At the DFT (r2SCAN) level, CuHfNi2 (space group I4/mmm, tetragonal) shows a real dielectric function ε_1(633 nm) of 6.1 and a dielectric loss factor ε″ at 633 nm wavelength of 26.
According to DFT (r2SCAN), Au4Ca2Ga3Sc (space group P-4m2, tetragonal) has a real dielectric function ε_1(633 nm) of -8.9 and a dielectric loss factor ε″ at 633 nm wavelength of 15.
At the DFT (r2SCAN) level, Ba2Rh2Ga3 (space group C2/m) shows a real dielectric function ε_1(633 nm) of -0.26 and a dielectric loss factor ε″ at 633 nm wavelength of 14.
At the r2SCAN+rVV10 level, Po (space group R-3m) shows a real dielectric function ε_1(633 nm) of -30 and a dielectric loss factor ε″ at 633 nm wavelength of 1.7.
At the DFT (r2SCAN) level, MoPdZr2 (space group P4/mmm, tetragonal) shows a real dielectric function ε_1(633 nm) of 2.4 and a dielectric loss factor ε″ at 633 nm wavelength of 25.
According to r2SCAN+rVV10, Cs2Lu2Sb2S (space group I4/mmm) has a real dielectric function ε_1(633 nm) of 8.0 and a dielectric loss factor ε″ at 633 nm wavelength of 6.3.
According to DFT (r2SCAN), Rh3Sc (space group I4/mmm, tetragonal) has a real dielectric function ε_1(633 nm) of -7.6 and a dielectric loss factor ε″ at 633 nm wavelength of 28.
At the DFT (r2SCAN) level, Ga3Te3Y10 (space group P-62m, hexagonal) shows a real dielectric function ε_1(633 nm) of 3.0 and a dielectric loss factor ε″ at 633 nm wavelength of 15.
At the DFT (r2SCAN) level, CInZr2 MAX phase shows a real dielectric function ε_1(633 nm) of 5.6 and a dielectric loss factor ε″ at 633 nm wavelength of 18.
At the DFT (r2SCAN) level, Fe4NiW (space group F-43m, cubic) shows a real dielectric function ε_1(633 nm) of -3.7 and a dielectric loss factor ε″ at 633 nm wavelength of 29.
According to DFT (r2SCAN), MnNiZn2 (space group I4/mmm, tetragonal) has a real dielectric function ε_1(633 nm) of -0.34 and a dielectric loss factor ε″ at 633 nm wavelength of 17.
At the DFT (r2SCAN) level, FeTa3 (space group Pm-3n, cubic) shows a real dielectric function ε_1(633 nm) of -12 and a dielectric loss factor ε″ at 633 nm wavelength of 36.
At the DFT (r2SCAN) level, Ca2GePt4Si3 (space group P-4m2, tetragonal) shows a real dielectric function ε_1(633 nm) of -12 and a dielectric loss factor ε″ at 633 nm wavelength of 13.
At the DFT (r2SCAN) level, MoSnTi2 (space group P4/mmm, tetragonal) shows a real dielectric function ε_1(633 nm) of 5.4 and a dielectric loss factor ε″ at 633 nm wavelength of 28.
At the DFT (r2SCAN) level, AuGe (space group P63/mmc, hexagonal) shows a real dielectric function ε_1(633 nm) of -28 and a dielectric loss factor ε″ at 633 nm wavelength of 30.
According to DFT (r2SCAN), Mg3Zn3Ga8 (space group Immm) has a real dielectric function ε_1(633 nm) of -23 and a dielectric loss factor ε″ at 633 nm wavelength of 40.
At the DFT (r2SCAN) level, TiV2Mn3 (space group P4/mmm) shows a real dielectric function ε_1(633 nm) of 4.7 and a dielectric loss factor ε″ at 633 nm wavelength of 18.
At the DFT (r2SCAN) level, BaGaIn3 (space group I4mm, tetragonal) shows a real dielectric function ε_1(633 nm) of -0.46 and a dielectric loss factor ε″ at 633 nm wavelength of 27.
At the DFT (r2SCAN) level, Ga3PdSn (space group P21/m, monoclinic) shows a real dielectric function ε_1(633 nm) of -25 and a dielectric loss factor ε″ at 633 nm wavelength of 38.
At the DFT (r2SCAN) level, Ni2Sb2Tb (space group P4/nmm, tetragonal) shows a real dielectric function ε_1(633 nm) of 0.56 and a dielectric loss factor ε″ at 633 nm wavelength of 19.
At the DFT (r2SCAN) level, Ag3GaSr2Zn4 (space group P-4m2, tetragonal) shows a real dielectric function ε_1(633 nm) of -19 and a dielectric loss factor ε″ at 633 nm wavelength of 17.
According to DFT (r2SCAN), BaSrCu4Si2 (space group P-6m2) has a real dielectric function ε_1(633 nm) of -3.6 and a dielectric loss factor ε″ at 633 nm wavelength of 12.
At the DFT (r2SCAN) level, Mo6Ta2Ti (space group P-31m, trigonal) shows a real dielectric function ε_1(633 nm) of -3.7 and a dielectric loss factor ε″ at 633 nm wavelength of 26.
According to DFT (r2SCAN), AsCr2Se (space group P-6m2, hexagonal) has a real dielectric function ε_1(633 nm) of 5.9 and a dielectric loss factor ε″ at 633 nm wavelength of 8.1.
According to DFT (r2SCAN), CaAg6In6 (space group Immm) has a real dielectric function ε_1(633 nm) of -19 and a dielectric loss factor ε″ at 633 nm wavelength of 23.
At the DFT (r2SCAN) level, Ag3Ni2Sc3 (space group P-62m, hexagonal) shows a real dielectric function ε_1(633 nm) of -5.4 and a dielectric loss factor ε″ at 633 nm wavelength of 14.
At the DFT (r2SCAN) level, Sr3Pt2Zn3 (space group Cmcm) shows a real dielectric function ε_1(633 nm) of -3.6 and a dielectric loss factor ε″ at 633 nm wavelength of 12.
At the DFT (r2SCAN) level, Ag2Ca3Si4 (space group C2/m, monoclinic) shows a real dielectric function ε_1(633 nm) of 6.2 and a dielectric loss factor ε″ at 633 nm wavelength of 13.
At the DFT (r2SCAN) level, In6Zn7 (space group R-3m, rhombohedral) shows a real dielectric function ε_1(633 nm) of -34 and a dielectric loss factor ε″ at 633 nm wavelength of 29.
At the DFT (r2SCAN) level, Al2Cu4La (space group I4/mmm, tetragonal) shows a real dielectric function ε_1(633 nm) of -0.53 and a dielectric loss factor ε″ at 633 nm wavelength of 22.
According to DFT (r2SCAN), YZn6Zr2 (space group P6/mmm, hexagonal) has a real dielectric function ε_1(633 nm) of -3.9 and a dielectric loss factor ε″ at 633 nm wavelength of 14.
At the DFT (r2SCAN) level, AgAuLa2 (space group P21/m, monoclinic) shows a real dielectric function ε_1(633 nm) of -8.3 and a dielectric loss factor ε″ at 633 nm wavelength of 14.